First-principles data

formula, symmetry, experimental value, theory, computed energy band gap [eV]
B1 Ge1 Li1 O4, I-4, -, DFT (PBEsol), 4.64
Ag2 Cl13 Ga3, P1, -, r²SCAN+rVV10, 0.45
Cs1 Lu1 O4 Rb1 Y1, Pmm2, -, hybrid DFT (HSE06), 4.33
Ag2 Ba1 Se4 Si1, I-42m, band gap = 1.83 eV (tetragonal), r²SCAN+rVV10, 0.67